First-principles data

Crystal, Space group, System, Method, Result
monoclinic Pm2TbIn3Se6, "C2/m, #12", -, r²SCAN+rVV10 shifted to the HSE06 gap, static index of refraction (electronic only) 2.93; electronic contribution to the dielectric constant 8.59; n(589 nm) 3.42; long-wavelength birefringence 0.151; Δn(589 nm) 0.369; threshold energy for direct absorption of 1 per micrometer 2.00 eV
orthorhombic Na5NiO2(CO3), "Pmm2, #25", -, HSE06 hybrid DFT, maximum absolute local magnetic moment on Ni (atomic-sphere integration) 0.93 μ_B
cubic double perovskite Sr2AlSbO6, -, -, r²SCAN+rVV10, "energy of the next band above the CBM at the same k-point, relative to the CBM 2.86 eV; closest approach in energy of the top valence band to the next lower band around the VBM 0.00 eV; hole effective mass in the lightest direction 1.69 mₑ; highest hole effective mass in any crystal direction 1.69 mₑ; magnitude of the exchange splitting of the valence band edge 0.00 eV; vertical energy spacing from the valence band edge to the next band below 0.00 eV"
trigonal ordered Hf0.8Zr0.2S1.2Se0.8, "P3m1, #156", P = 2 GPa, HSE06+D3, calculated Eg 1.13 eV